First-principles data

Formula & Symmetry & Method & Result \\
\hline
SrCaCu2F8 & I-4 & DFT-r2SCAN & unit-cell volume 324.0 Å³; number of formula units Z 2 \\
YAlBN3 & P3m1 & MACE-MPA-0 (machine-learned potential) & volume of the unit cell 140.6 Å³; number of formula units Z 2; volume per atom 11.72 Å³ \\
cubic perovskite BaTiO3 & - & DFT-PBEsol & unit-cell volume (5 atoms) 62.67 Å³ \\
CuInSn & P4/nmm & DFT-PBEsol & unit cell volume 125.4 Å³; number of atoms in the cell 6 \\